DFT-r2SCAN run on Cu4Ca2SeO3 in Cm, no. 8 finished: frequency of the lowest Γ-point optical mode (negative values denote imaginary frequencies) = 51.92 cm^-1
MACE-MPA-0 (machine-learned potential) run on SnP3 in Pmm2, no. 25 (remark: doubtful: it relaxed to a cell whose proportions differ from the given one's by over 8%) finished: frequency of the lowest Γ-point optical mode (negative values denote imaginary frequencies) = -301.3 cm^-1